{"formula": "Zr₄PdAu", "sg": "P4/mmm", "xc": "r²SCAN", "remark": "metallic, and in good metals electrons carry most of the heat", "K/μ": 2.71, "longitudinal sound velocity [km s⁻¹]": 4.62, "S-wave velocity VS [km s⁻¹]": 2.29, "average sound velocity [km s⁻¹]": 2.58, "ΘD [K]": 280, "theoretical minimum κL [W/(m·K)]": 0.68}
{"formula": "EuCuBi", "sg": "P6₃/mmc", "xc": "r²SCAN+rVV10", "remark": "metallic, and in good metals electrons carry most of the heat", "K/μ": 1.54, "longitudinal sound velocity [km s⁻¹]": 3.22, "S-wave velocity VS [km s⁻¹]": 1.90, "average sound velocity [km s⁻¹]": 2.11, "ΘD [K]": 213, "theoretical minimum κL [W/(m·K)]": 0.45}
{"formula": "SmFe₄Al₈", "sg": "I4/mmm", "xc": "r²SCAN", "remark": "metallic, and in good metals electrons carry most of the heat", "K/μ": 1.32, "longitudinal sound velocity [km s⁻¹]": 6.71, "S-wave velocity VS [km s⁻¹]": 4.12, "average sound velocity [km s⁻¹]": 4.55, "ΘD [K]": 552, "theoretical minimum κL [W/(m·K)]": 1.4}
{"formula": "strontium hafnate", "sg": "P4/mbm", "xc": "r²SCAN", "K/μ": 1.55, "longitudinal sound velocity [km s⁻¹]": 6.34, "S-wave velocity VS [km s⁻¹]": 3.73, "average sound velocity [km s⁻¹]": 4.14, "ΘD [K]": 515, "theoretical minimum κL [W/(m·K)]": 1.3, "measured": "SrHfO3 (orthorhombic perovskite, Pnma): longitudinal speed of sound = 6118 m/s (ceramic, 298 K, 91% dense, ultrasonic pulse-echo), transverse speed of sound = 3531 m/s (ceramic, 298 K, 91% dense, ultrasonic pulse-echo), Debye temperature = 490 K (ceramic, from elastic constants, 91% dense, ultrasonic pulse-echo)"}
{"formula": "Sr₂PdAuSb₂", "sg": "P6̄m2", "xc": "r²SCAN+rVV10", "remark": "metallic, and in good metals electrons carry most of the heat", "K/μ": 2.07, "longitudinal sound velocity [km s⁻¹]": 3.68, "S-wave velocity VS [km s⁻¹]": 2.00, "average sound velocity [km s⁻¹]": 2.23, "ΘD [K]": 220, "theoretical minimum κL [W/(m·K)]": 0.47}
{"formula": "Ag₂InGaTe₄", "sg": "I4̄", "xc": "r²SCAN+rVV10", "K/μ": 3.06, "longitudinal sound velocity [km s⁻¹]": 3.36, "S-wave velocity VS [km s⁻¹]": 1.60, "average sound velocity [km s⁻¹]": 1.80, "ΘD [K]": 170, "theoretical minimum κL [W/(m·K)]": 0.36}
{"formula": "La₆Ge₂AsSe₃", "sg": "C2/m", "xc": "r²SCAN+rVV10", "remark": "metallic, and in good metals electrons carry most of the heat", "K/μ": 1.68, "longitudinal sound velocity [km s⁻¹]": 4.47, "S-wave velocity VS [km s⁻¹]": 2.57, "average sound velocity [km s⁻¹]": 2.86, "ΘD [K]": 275, "theoretical minimum κL [W/(m·K)]": 0.56}
{"formula": "La3RhPt2Sn3", "sg": "P-62m", "xc": "r²SCAN", "remark": "metallic, and in good metals electrons carry most of the heat", "K/μ": 2.13, "longitudinal sound velocity [km s⁻¹]": 4.08, "S-wave velocity VS [km s⁻¹]": 2.19, "average sound velocity [km s⁻¹]": 2.45, "ΘD [K]": 254, "theoretical minimum κL [W/(m·K)]": 0.57}
{"formula": "Nb2P", "sg": "Pmma", "xc": "r²SCAN", "remark": "metallic, and in good metals electrons carry most of the heat", "K/μ": 1.84, "longitudinal sound velocity [km s⁻¹]": 6.96, "S-wave velocity VS [km s⁻¹]": 3.90, "average sound velocity [km s⁻¹]": 4.35, "ΘD [K]": 514, "theoretical minimum κL [W/(m·K)]": 1.3}
{"formula": "Sr₆ScGa(BO₃)₆", "sg": "R3̄", "xc": "r²SCAN", "K/μ": 1.85, "longitudinal sound velocity [km s⁻¹]": 6.21, "S-wave velocity VS [km s⁻¹]": 3.48, "average sound velocity [km s⁻¹]": 3.87, "ΘD [K]": 505, "theoretical minimum κL [W/(m·K)]": 1.4}
{"formula": "Pd₂SnO₆", "sg": "C2/m", "xc": "r²SCAN+rVV10", "K/μ": 1.61, "longitudinal sound velocity [km s⁻¹]": 4.88, "S-wave velocity VS [km s⁻¹]": 2.84, "average sound velocity [km s⁻¹]": 3.15, "ΘD [K]": 413, "theoretical minimum κL [W/(m·K)]": 1.1}
{"formula": "CsSnPS₄", "sg": "Pnma", "xc": "r²SCAN+rVV10", "K/μ": 3.77, "longitudinal sound velocity [km s⁻¹]": 2.77, "S-wave velocity VS [km s⁻¹]": 1.23, "average sound velocity [km s⁻¹]": 1.39, "ΘD [K]": 138, "theoretical minimum κL [W/(m·K)]": 0.32}
{"formula": "Tl₃CoCl₅", "sg": "I4/mcm", "xc": "r²SCAN+U+rVV10", "K/μ": 2.27, "longitudinal sound velocity [km s⁻¹]": 2.59, "S-wave velocity VS [km s⁻¹]": 1.37, "average sound velocity [km s⁻¹]": 1.53, "ΘD [K]": 151, "theoretical minimum κL [W/(m·K)]": 0.33}
{"formula": "DyPdTl", "sg": "P6̄2m", "xc": "r²SCAN", "remark": "metallic, and in good metals electrons carry most of the heat", "K/μ": 3.20, "longitudinal sound velocity [km s⁻¹]": 3.34, "S-wave velocity VS [km s⁻¹]": 1.57, "average sound velocity [km s⁻¹]": 1.76, "ΘD [K]": 188, "theoretical minimum κL [W/(m·K)]": 0.46}
{"formula": "Ti₄Co₂AgIn₄", "sg": "P2/m", "xc": "r²SCAN", "remark": "metallic, and in good metals electrons carry most of the heat", "K/μ": 1.90, "longitudinal sound velocity [km s⁻¹]": 4.89, "S-wave velocity VS [km s⁻¹]": 2.72, "average sound velocity [km s⁻¹]": 3.03, "ΘD [K]": 347, "theoretical minimum κL [W/(m·K)]": 0.85}
{"formula": "MgTa₅C₆", "sg": "C2/m", "xc": "r²SCAN", "remark": "metallic, and in good metals electrons carry most of the heat", "K/μ": 1.35, "longitudinal sound velocity [km s⁻¹]": 6.91, "S-wave velocity VS [km s⁻¹]": 4.22, "average sound velocity [km s⁻¹]": 4.66, "ΘD [K]": 623, "theoretical minimum κL [W/(m·K)]": 1.7}
{"formula": "C₁₀H₁₄MnN₈O₂", "sg": "P1̄", "xc": "r²SCAN+rVV10", "K/μ": 2.19, "longitudinal sound velocity [km s⁻¹]": 3.81, "S-wave velocity VS [km s⁻¹]": 2.03, "average sound velocity [km s⁻¹]": 2.27, "ΘD [K]": 316, "theoretical minimum κL [W/(m·K)]": 0.96}
{"formula": "ScAu5", "sg": "C2/m", "xc": "r²SCAN", "remark": "metallic, and in good metals electrons carry most of the heat", "K/μ": 5.25, "longitudinal sound velocity [km s⁻¹]": 3.27, "S-wave velocity VS [km s⁻¹]": 1.28, "average sound velocity [km s⁻¹]": 1.45, "ΘD [K]": 165, "theoretical minimum κL [W/(m·K)]": 0.47}
{"formula": "alpha-magnesium arsenide", "xc": "r²SCAN", "K/μ": 1.77, "longitudinal sound velocity [km s⁻¹]": 5.52, "S-wave velocity VS [km s⁻¹]": 3.14, "average sound velocity [km s⁻¹]": 3.49, "ΘD [K]": 362, "theoretical minimum κL [W/(m·K)]": 0.80}
{"formula": "Na2Sb4O7", "sg": "C2/c", "xc": "r²SCAN", "K/μ": 1.62, "longitudinal sound velocity [km s⁻¹]": 3.06, "S-wave velocity VS [km s⁻¹]": 1.78, "average sound velocity [km s⁻¹]": 1.97, "ΘD [K]": 223, "theoretical minimum κL [W/(m·K)]": 0.53}
{"formula": "Y₃Ru₂", "sg": "I4/mmm", "xc": "r²SCAN+rVV10", "remark": "metallic, and in good metals electrons carry most of the heat", "K/μ": 2.12, "longitudinal sound velocity [km s⁻¹]": 4.28, "S-wave velocity VS [km s⁻¹]": 2.30, "average sound velocity [km s⁻¹]": 2.57, "ΘD [K]": 271, "theoretical minimum κL [W/(m·K)]": 0.62}
{"formula": "Ba₄PdPt₃", "sg": "Pmm2", "xc": "r²SCAN", "remark": "metallic, and in good metals electrons carry most of the heat", "K/μ": 2.52, "longitudinal sound velocity [km s⁻¹]": 2.76, "S-wave velocity VS [km s⁻¹]": 1.41, "average sound velocity [km s⁻¹]": 1.58, "ΘD [K]": 151, "theoretical minimum κL [W/(m·K)]": 0.32}
{"formula": "TiRu₃O₈", "sg": "Immm", "xc": "r²SCAN", "remark": "metallic, and in good metals electrons carry most of the heat", "K/μ": 2.50, "longitudinal sound velocity [km s⁻¹]": 7.89, "S-wave velocity VS [km s⁻¹]": 4.03, "average sound velocity [km s⁻¹]": 4.51, "ΘD [K]": 612, "theoretical minimum κL [W/(m·K)]": 1.8}
{"formula": "Y₂Ni₂B₂CN", "sg": "P4mm", "xc": "r²SCAN", "remark": "metallic, and in good metals electrons carry most of the heat", "K/μ": 1.76, "longitudinal sound velocity [km s⁻¹]": 7.18, "S-wave velocity VS [km s⁻¹]": 4.08, "average sound velocity [km s⁻¹]": 4.54, "ΘD [K]": 595, "theoretical minimum κL [W/(m·K)]": 1.7}